When the (001) surface of intermetallic Pd2TlPb3 [Fmm2] is calculated with RPA, on RPBE's structures, the OH adsorption energy E_ads calculated within the random-phase approximation (RPA) is 0.45 eV, the ΔE_O* (RPA) is 1.16 eV and the RPA adsorption energy of O relative to that of OH is 0.72 eV.